Simulation summary

Within PBEsol, Zr4C3N (space group Cmmm) is found to have a unit-cell volume of 200.1 Å³ and a number of atoms in the cell of 16.
CoBe (space group Pm-3m) was studied in r2SCAN, where its unit-cell volume equals 17.04 Å³ and its number of atoms in the cell equals 2.
Pb$_{3}$ZnSe$_{4}$ (space group R$\bar{3}$m, rhombohedral) was studied in PET-MAD-S 1.6 (machine-learned potential), where its unit-cell volume (hexagonal axes) equals 636.9 Å³, its number of atoms in the cell equals 24 and its volume per atom equals 26.54 Å³.
RbBi (space group Pmma, orthorhombic) was studied in vdW-DF-cx, where its unit-cell volume equals 150.2 Å³ and its number of atoms in the cell equals 4.
Co3PdGe4 (space group C2/m) was studied in SevenNet-0 (machine-learned potential), where its unit-cell volume equals 223.7 Å³ and its number of atoms in the cell equals 16.
Within PBE, LaCo$_{4}$In$_{4}$ (space group P6$_{3}$/mmc, hexagonal) is found to have a unit-cell volume of 334.8 Å³ and a number of atoms in the cell of 18.
cubic ZnS was studied in r2SCAN+D3, where its unit-cell volume equals 154.2 Å³ and its number of atoms in the cell equals 8.
Ag$_{2}$CdSnTe$_{4}$ (space group I$\bar{4}$2m, tetragonal) was studied in LDA, where its unit-cell volume equals 507.3 Å³, its number of atoms in the cell equals 16 and its volume per atom equals 31.71 Å³.
Zn3BeO4 (space group I-42m) was studied in r2SCAN+rVV10, where its unit-cell volume (16 atoms) equals 164.3 Å³ and its volume per atom equals 10.27 Å³.
Zr$_{5}$Co$_{19}$P$_{12}$ (space group P$\bar{6}$2m, hexagonal) was studied in r2SCAN, where its unit-cell volume equals 428.4 Å³ and its number of formula units Z equals 1.
Within r2SCAN, Y$_{2}$Zr$_{3}$Ge$_{4}$ (space group P2$_{1}$/c, monoclinic) is found to have a unit-cell volume (Z = 2) of 377.1 Å³.
wolframite-type MgWO$_{4}$ (space group P2/c, monoclinic) was studied in PBEsol, where its unit-cell volume equals 131.2 Å³, its number of atoms in the cell equals 12 and its volume per atom equals 10.94 Å³.
Within r2SCAN, NaCl-type GaP is found to have a unit-cell volume (Z = 4) of 134.2 Å³.
Within r2SCAN, Mg2W3N5 (space group P-6m2) is found to have a unit-cell volume (10 atoms) of 98.10 Å³.
Within rigid-ion Morse (force field), MgAl2O4 spinel (space group Fd-3m) is found to have a unit-cell volume of 526.0 Å³ and a number of atoms in the cell of 56.
Ca$_{2}$CuN$_{2}$ (space group C2/m, monoclinic) was studied in r2SCAN+rVV10, where its unit-cell volume (20 atoms) equals 307.6 Å³ and its volume per atom equals 15.38 Å³.
Ga$_{2}$SbAs$_{3}$ (space group Imm2, orthorhombic) was studied in PBE, where its unit-cell volume (12 atoms) equals 312.5 Å³.
Within r2SCAN, Co$_{2}$NiCu (space group R$\bar{3}$m, rhombohedral) is found to have a unit-cell volume (hexagonal axes) of 130.8 Å³, a number of atoms in the cell of 12 and a volume per atom of 10.90 Å³.
GeCO$_{4}$ (space group I$\bar{4}$, tetragonal) was studied in optB86b-vdW, where its unit-cell volume equals 131.4 Å³ and its number of formula units Z equals 2.
Within r2SCAN, Co$_{5}$AgAl$_{6}$ (space group Cmmm, orthorhombic) is found to have a unit-cell volume of 292.0 Å³ and a number of atoms in the cell of 24.
EuLaPd$_{2}$As$_{2}$ (space group P$\bar{3}$m1, trigonal) was studied in PET-OMat-S (machine-learned potential), where its unit-cell volume equals 135.6 Å³ and its number of atoms in the cell equals 6.
Within r2SCAN, orthorhombic LiBaLaTeS2 (space group Pnma, No. 62) is found to have a unit-cell volume (Z = 4) of 659.5 Å³.
PtS (space group P6$_{3}$mc, hexagonal) was studied in r2SCAN, where its unit-cell volume equals 75.37 Å³ and its number of formula units Z equals 2.
PtCu$_{5}$ (space group P$\bar{3}$m1, trigonal) was studied in PBEsol, where its unit-cell volume (6 atoms) equals 73.28 Å³.
SrLaTi$_{2}$O$_{6}$ (space group P4/mmm, tetragonal) was studied in r2SCAN, where its unit-cell volume (10 atoms) equals 121.2 Å³.
Within MACE-MPA-0 (machine-learned potential), Li$_{3}$SbNi$_{2}$O$_{6}$ (space group C2/c, monoclinic) is found to have a unit-cell volume of 478.8 Å³ and a number of formula units Z of 4.
Within rev-vdW-DF2, TiTaSe$_{4}$ (space group P$\bar{3}$m1, trigonal) is found to have a unit-cell volume (6 atoms) of 129.7 Å³ and a volume per atom of 21.62 Å³.
Within r2SCAN, rhombohedral BaTh(BO3)2 (space group R-3) is found to have a unit-cell volume (hexagonal axes, 30 atoms) of 451.2 Å³.
Within SevenNet-l3i5 (machine-learned potential), ferroelectric LiNbO3 (space group R3c) is found to have a unit-cell volume (hexagonal axes) of 333.6 Å³ and a number of atoms in the cell of 30.
Within SOGGA, Nb3V3IrAu (space group R3) is found to have a unit-cell volume (hexagonal axes) of 364.5 Å³ and a number of atoms in the cell of 24.
Zr$_{2}$Au (space group I4/mmm, tetragonal) was studied in r2SCAN, where its unit-cell volume equals 126.8 Å³ and its number of atoms in the cell equals 6.
CoPt$_{2}$NiSi$_{4}$ (space group Pm, monoclinic) was studied in PBE, where its unit-cell volume equals 109.0 Å³ and its number of atoms in the cell equals 8.